PtSnBr$_{8}$ in P2 by vdW-DF-cx -> net moment per formula unit 0.00 μB
sodium molybdate in Fddd by r²SCAN -> net moment per formula unit 0.00 μB
Mg$_{3}$RuW$_{4}$O$_{16}$ in P-1 by r2SCAN+U -> net moment per formula unit 0.00 μB
LaCu$_{4}$Zn$_{2}$ in I4/mmm by r2SCAN+rVV10 -> net moment per formula unit 0.00 μB
MgCoAl4 in Cmcm by r²SCAN -> net moment per formula unit 0.00 μB
calcium zirconium borate in R-3c by r2SCAN+rVV10 -> net moment per formula unit 0.00 μB
CoGeNS$_{2}$ in Pnma by r2SCAN+rVV10 -> net moment per formula unit 0.00 μB
HgCd4Te5 in R3m by r²SCAN -> net moment per formula unit 0.00 μB
Y$_{3}$PdSi$_{3}$ in Imm2 by r²SCAN -> net moment per formula unit 0.52 μB
GeO2 in Pn-3m by B3LYP -> net moment per formula unit 0.00 μB
YHo$_{2}$Cs$_{3}$Se$_{6}$ in C2/m by r²SCAN (remark: not the ground state) -> net moment per formula unit 8.00 μB
Fe$_{2}$MnGa in Fm-3m by HSEsol (remark: in its own antiferromagnetic order) -> net moment per formula unit 0.00 μB